## Er contact to AlSb (001)
r2SCAN with HSE06 band edges results
remark: this method failed a lab check: a barrier's change between two contacts on one III–V crystal; this method failed a lab check: a barrier's change between two nitrides or other such compounds on Si or Ge; 4f levels left out
electron barrier: 0.51 eV
hole barrier: 1.06 eV